DFT results

With DFT-r2SCAN, we obtain for ZnNaF4 (P21/c) an energy above hull of 19 meV/atom, a cohesive energy of 3.31 eV/atom and a density of 3.62 g/cm³.
With r2SCAN+rVV10, we obtain for Bi3Pt2 (R-3c) a nearest neighbours (Pt–Bi) of 2.74 Å.
Calculations on Co6Nb3Ta4 (R-3m) with DFT-r2SCAN yield an energy of formation of -0.11 eV per atom.
With r2SCAN shifted to the HSE06 gap, we obtain for NaRaIrH6 (F-43m) an onset of direct absorption at 10 per μm of 5.40 eV, a direct absorption at 589 nm of 0.00 per μm and an efficiency of an ideal solar cell 0.5 μm thick by direct absorption of 0.0 %.
With DFT-HSE06, we obtain for BaMoSe4 (I41/a) a volume of 32.5 Å³ per atom.
With DFT-r2SCAN, we obtain for NbScCa2O6 (R-3) a mean electron mass of 0.95 electron masses.
With r2SCAN+rVV10, we obtain for W2SeS3 (Pm) an elastic constant (C11) of 241 GPa, an elastic constant (C12) of 54.6 GPa, an elastic constant (C13) of 12.8 GPa, an elastic constant (C22) of 242 GPa, an elastic constant (C23) of 12.4 GPa and an elastic constant (C33) of 43.8 GPa.
With OFR2, we obtain for NbZrCN (P21/m) a volume of 11.6 Å³ per atom.
With r2SCAN+U, we obtain for WRbCsF6 (P-31c) a net moment of 0.22 μB per atom.
With DFT-r2SCAN, we obtain for Ca2IrCu3Ge4 (P-4m2) a shear modulus of 32.7 GPa, a Young's modulus of 88.3 GPa, a Poisson ratio of 0.35, a density of 7.19 g/cm³ and a hydrostatic bulk modulus of 97.4 GPa.
With DFT-r2SCAN, we obtain for In3GeO6 (Cmc21) a vibrational free energy (50 K) of 56 meV/atom, a vibrational free energy (100 K) of 54 meV/atom, a vibrational free energy (200 K) of 43 meV/atom, a vibrational free energy (298 K) of 23 meV/atom, a vibrational free energy (600 K) of -76 meV/atom and a vibrational free energy (1000 K) of -263 meV/atom.
Calculations on 99Ru Mössbauer spectroscopy of Ru6Ta5Ge (Immm) with DFT-r2SCAN yield a mean isomer shift against Ru metal of -0.12 mm/s.
Calculations on Co12HfB6 (R-3m) with DFT-r2SCAN yield a states at the Fermi level of 0.62 per eV per atom.
Calculations on Ba 3d core-level photoemission in PdBa2F6 (Cmce) (reference: barium, in space group 229) with DFT-r2SCAN yield a binding energy from the valence band top of 778.96 eV, a binding energy shift of -1.54 eV, an initial state part of the shift of -4.27 eV and a screening part of the shift of 2.73 eV.
With DFT-r2SCAN, we obtain for Fe4BaB4 (P42/n) a field gradient Vzz (Ba) of 24.3 ×10²¹ V/m², a field gradient's asymmetry (Ba) of 0.00, a quadrupole coupling size (Ba) of 138 MHz, a highest NQR line (Ba) of 69.2 MHz, a field gradient Vzz (Fe) of -8.74 ×10²¹ V/m² and a field gradient's asymmetry (Fe) of 0.26.
Calculations on W_Hf-V_Hf in ZrHfO4 (Pc) (alloy in an ordered configuration) with PBE0 (remark: W_Hf–v_Hf(-4) may not be converged; W_Hf–v_Hf can rearrange into a lower defect; a level of W_Hf–v_Hf may be missing) yield a transition level above valence band (-3/-4) of 4.64 eV.